[r2SCAN+U] K3NaNp2O6 in C2/c: formation energy = -2.66 eV/atom
[r2SCAN+rVV10 with HSE06 band edges] alpha-GeTe in R3m, interstitial Cu, in the growth that favours it most: formation energy in the +1 charge state with the Fermi level at the valence band maximum = 1.06 eV, formation energy in the 0 charge state with the Fermi level at the valence band maximum = 1.78 eV, formation energy in the -1 charge state with the Fermi level at the valence band maximum = 2.74 eV
[r²SCAN] Pd6Cu2Ga in Fmmm: copper electric field gradient (V_zz) = -1.10 ×10²¹ V/m², asymmetry parameter of the electric field gradient at Cu = 0.01, Cu quadrupolar coupling magnitude = 5.88 MHz, highest zero-field quadrupole resonance frequency of the Cu nuclei = 2.94 MHz, gallium electric field gradient (V_zz) = -1.48 ×10²¹ V/m², asymmetry parameter of the electric field gradient at Ga = 0.30
[r2SCAN + spin-orbit coupling] CuS2F in C2221 (remark: The undoped crystal's own electrons and holes change the coefficient by 10 μV/K or more up to 10²¹ per cm³ at 300 K, up to 10²¹ at 600 K and up to 10²¹ at 900 K, and the second set's often at heavier doping and lower temperature too. Those values, of which some even have their sign reversed, hang on the overlap, and on giving electrons and holes the same relaxation time. r2SCAN can close a real gap. HSE06 gives these bands no gap): undoped a-axis Seebeck coefficient at room temperature = -12 μV/K, undoped a-axis Seebeck coefficient at 600 K = -22 μV/K, undoped a-axis Seebeck coefficient at 900 K = -30 μV/K, intrinsic S_bb(300 K) = 6 μV/K, intrinsic S_bb(600 K) = 12 μV/K, intrinsic S_bb(900 K) = 16 μV/K
[r2SCAN+rVV10] amorphous Ta89Sc11 oxide (remark: a learned potential made the glass; this method failed its lab check; its conductivities tend to be low): Allen–Feldman thermal conductivity κ_AF at T = 600 K = 0.796 W/(m·K)
[r²SCAN] Li2AgNpS4 in P2/m: minimum Np–S interatomic distance = 2.56 Å, minimum Ag–S interatomic distance = 2.57 Å, minimum Li–S interatomic distance = 2.58 Å
[r2SCAN+rVV10 shifted to the HSE06 gap] Tl2CaMgBr6 in R-3: static index of refraction (electronic only) = 1.96, clamped-ion dielectric permittivity ε(∞) = 3.86, real refractive index (589 nm) = 2.02, optical birefringence (λ → ∞) = 0.036, birefringence Δn at 589 nm = 0.040, reciprocal dispersive power = 24
[r²SCAN] CaPd4Ag8 in I4/mmm: perceptual lightness L* = 79, CIELAB red-green coordinate a* = 3, CIELAB b* = 4, CIELAB chroma = 5